Calculated properties

We ran r2SCAN+rVV10 and r2SCAN on Li2SnSe3 (No. 9) and found that its electron Frohlich coupling is 0.869, its electron polaron binding is 26 meV, its electron polaron mass is 0.39 m_e, its hole Frohlich coupling is 1.43, its hole polaron binding is 45 meV and its hole polaron mass is 1.2 m_e. We ran r²SCAN on BaSrMo2O8 (No. 119) and found that its electron Frohlich coupling is 4.13, its electron polaron binding is 182 meV, its electron polaron mass is 3.2 m_e and its mean longitudinal polar phonon is 42 meV. We ran r2SCAN+rVV10 and r2SCAN on PSe (P21/c) and found that its electron Frohlich coupling is 0.281, its electron polaron binding is 8.8 meV, its electron polaron mass is 0.94 m_e and its mean longitudinal polar phonon is 32 meV. We ran r2SCAN+rVV10 and r2SCAN on Cd4BeTe5 (No. 82) and found that its electron Frohlich coupling is 0.330, its electron polaron binding is 7.1 meV, its electron polaron mass is 0.12 m_e, its hole Frohlich coupling is 0.677 and its hole polaron binding is 15 meV. We ran r2SCAN+rVV10 and r2SCAN on BaZnCl4 (No. 52) and found that its electron Frohlich coupling is 3.39, its electron polaron binding is 80 meV, its electron polaron mass is 1.0 m_e, its hole Frohlich coupling is 6.85 and its mean longitudinal polar phonon is 23 meV. When Ag2AlBO4 (No. 82) is calculated with r²SCAN, the electron Frohlich coupling is 1.49, the electron polaron binding is 86 meV, the electron polaron mass is 0.53 m_e and the mean longitudinal polar phonon is 57 meV. We ran r²SCAN on LiHC2O2 (P-1) and found that its electron Frohlich coupling is 4.15, its electron polaron binding is 327 meV, its hole Frohlich coupling is 5.22, its hole polaron binding is 401 meV and its mean longitudinal polar phonon is 73 meV. When Ba3In2O5Cl2 (I4/mmm) is calculated with r²SCAN, the electron Frohlich coupling is 2.65, the electron polaron binding is 95 meV, the electron polaron mass is 0.58 m_e, the hole Frohlich coupling is 4.76, the hole polaron binding is 176 meV and the mean longitudinal polar phonon is 35 meV. We ran r²SCAN on triclinic distrontium divanadate and found that its electron Frohlich coupling is 13.9, its hole Frohlich coupling is 16.6 and its mean longitudinal polar phonon is 42 meV. When K2Pd3S4 (No. 70) is calculated with r²SCAN, the electron Frohlich coupling is 2.33, the electron polaron binding is 36 meV, the electron polaron mass is 1.8 m_e and the mean longitudinal polar phonon is 15 meV. When SrIn2P2 (No. 166) is calculated with r2SCAN+rVV10 and r2SCAN, the electron Frohlich coupling is 0.227, the electron polaron binding is 8.4 meV, the electron polaron mass is 0.11 m_e, the hole Frohlich coupling is 0.334, the hole polaron binding is 13 meV and the hole polaron mass is 0.18 m_e. When Li2O2 (P-6m2) is calculated with r²SCAN, the electron Frohlich coupling is 3.97, the electron polaron binding is 303 meV, the hole Frohlich coupling is 5.52 and the mean longitudinal polar phonon is 71 meV. When BaYCuTe3 (No. 63) is calculated with r2SCAN+rVV10 and r2SCAN, the electron Frohlich coupling is 1.22, the electron polaron binding is 22 meV, the electron polaron mass is 0.64 m_e, the hole Frohlich coupling is 1.07, the hole polaron binding is 20 meV and the hole polaron mass is 0.45 m_e. When BaZnAsF (P4/nmm) is calculated with r²SCAN, the electron Frohlich coupling is 1.07, the electron polaron binding is 32 meV, the electron polaron mass is 0.29 m_e and the mean longitudinal polar phonon is 29 meV. We ran r2SCAN+rVV10 and r2SCAN on LaCuTeSe (No. 14) and found that its electron Frohlich coupling is 0.713, its electron polaron binding is 14 meV, its electron polaron mass is 0.39 m_e, its hole Frohlich coupling is 0.686, its hole polaron binding is 14 meV and its hole polaron mass is 0.37 m_e. We ran r²SCAN on potassium hexafluoroplatinate (No. 164) and found that its electron Frohlich coupling is 11.9 and its mean longitudinal polar phonon is 29 meV. When HgBeS2 (No. 8) is calculated with r²SCAN, the electron Frohlich coupling is 0.911, the electron polaron binding is 25 meV, the electron polaron mass is 0.26 m_e, the hole Frohlich coupling is 1.55, the hole polaron binding is 44 meV and the hole polaron mass is 0.80 m_e. We ran r²SCAN on GaPSeS3 (No. 1) and found that its electron Frohlich coupling is 1.26, its electron polaron binding is 44 meV, its electron polaron mass is 1.2 m_e, its hole Frohlich coupling is 1.19, its hole polaron binding is 42 meV and its hole polaron mass is 1.1 m_e. We ran r2SCAN+rVV10 and r2SCAN on Hg2CdS3 (No. 36) and found that its electron Frohlich coupling is 0.334, its electron polaron binding is 9.0 meV, its electron polaron mass is 0.060 m_e, its hole Frohlich coupling is 1.09, its hole polaron binding is 30 meV and its mean longitudinal polar phonon is 27 meV. We ran r²SCAN on LiBiF4 (I41/a) and found that its electron Frohlich coupling is 6.67, its hole Frohlich coupling is 10.8 and its mean longitudinal polar phonon is 51 meV. When yttrium monoaluminate (No. 167) is calculated with r²SCAN, the electron Frohlich coupling is 3.73, the electron polaron binding is 257 meV, the electron polaron mass is 2.8 m_e, the hole Frohlich coupling is 3.84, the hole polaron binding is 270 meV and the mean longitudinal polar phonon is 65 meV. We ran r2SCAN+rVV10 and r2SCAN on potassium pyruvate (No. 14) and found that its electron Frohlich coupling is 10.6 and its mean longitudinal polar phonon is 30 meV. When K2PtC2 (No. 164) is calculated with r²SCAN, the electron Frohlich coupling is 1.36, the electron polaron binding is 24 meV, the electron polaron mass is 0.35 m_e and the mean longitudinal polar phonon is 17 meV. When Ga4SbAs3 (No. 215) is calculated with r2SCAN+rVV10 and r2SCAN, the electron Frohlich coupling is 0.039, the electron polaron binding is 1.3 meV, the electron polaron mass is 0.042 m_e, the hole Frohlich coupling is 0.108, the hole polaron binding is 3.6 meV and the hole polaron mass is 0.36 m_e.